Simulation summary

| Formula | Space group | Functional | Result |
|---|---|---|---|
| Sn2BO3Cl | P321 | SevenNet-0 (machine-learned potential) | unit cell volume (7 atoms) 131.9 Å³ |
| niobium titanium tungsten carbide Nb2TiWC4 | P3m1 | HSEsol+SOC | unit cell volume (Z = 1) 98.44 Å³ |
| Ti-Cr-Ir compound TiCr2Ir3 | P2/c | r²SCAN | unit cell volume (Z = 4) 337.2 Å³ |
| sodium indium gallium telluride Na2InGaTe4 | I-42m | PET-MAD-S 1.6 (machine-learned potential) | cell volume V (16 atoms) 575.8 Å³ |